According to r2SCAN, the tungsten iron boride WFeB (P-62m) has a states at Fermi level with spin-orbit coupling of 0.35 per eV per atom and a cohesive energy with spin-orbit coupling of 6.40 eV/atom.
According to r2SCAN, ZrTaRu2 (P4/mmm) has a states at Fermi level with spin-orbit coupling of 0.76 per eV per atom and a cohesive energy with spin-orbit coupling of 6.85 eV/atom.